crystal  symmetry  functional  result
BaZn$_{2}$Si$_{2}$  I4/mmm  PBEsol  unit cell volume (Z = 2) 197.3 Å³
CsVN$_{2}$  Fd$\bar{3}$m  PBEsol  unit cell volume 567.8 Å³; number of atoms in the cell 32
TaVSe5  I4mm  PET-OMAD-S (machine-learned potential)  unit cell volume (Z = 2) 502.3 Å³; volume per atom 35.88 Å³
InBrF2  C2/m  r2SCAN+rVV10  unit cell volume (Z = 4) 330.2 Å³; volume per atom 20.64 Å³
Co$_{2}$Ni$_{2}$SiGe  P$\bar{6}$m2  r²SCAN  unit cell volume 65.86 Å³; number of formula units Z 1; volume per atom 10.98 Å³
PbSnSTe  R3m  PBEsol  unit cell volume (hexagonal axes) 338.4 Å³; number of atoms in the cell 12
face-centered cubic iridium  -  LDA  unit cell volume 55.46 Å³; number of atoms in the cell 4
LuNiGa  Pnma  r²SCAN  unit cell volume (12 atoms) 201.4 Å³
alpha-cristobalite germanium dioxide  P4$_{1}$2$_{1}$2  PET-MAD-S 1.6 (machine-learned potential)  unit cell volume (Z = 4) 176.4 Å³; volume per atom 14.70 Å³
ZnRhF$_{6}$  R$\bar{3}$  HISS  unit cell volume (hexagonal axes) 310.4 Å³; number of atoms in the cell 24
NiCu$_{2}$Pt  P4/mmm  LDA  unit cell volume (Z = 1) 46.98 Å³
TaW3  R-3m  PBE  unit cell volume (hexagonal axes) 198.4 Å³; number of atoms in the cell 12